Computed values

Formula & Space group & Functional & Result \\
\hline
Co2O3 & R-3 & r²SCAN+U & mean Bader charge on cobalt atoms 1.51 e; mean Bader charge on oxygen atoms -1.01 e \\
CrPd2Pt9 & P4/mmm & r²SCAN & mean Bader charge on chromium atoms 1.22 e; mean Bader charge on palladium atoms 0.17 e; mean Bader charge on platinum atoms -0.17 e \\
Cr3NiB3 & Cmcm & r²SCAN & mean Bader charge on chromium atoms 0.90 e; mean Bader charge on nickel atoms -0.39 e; mean Bader charge on boron atoms -0.77 e \\
Fr3Mn2Cl8 & C2/m & r²SCAN+U+rVV10 & mean Bader charge on francium atoms 0.89 e; mean Bader charge on manganese atoms 1.47 e; mean Bader charge on chlorine atoms -0.70 e \\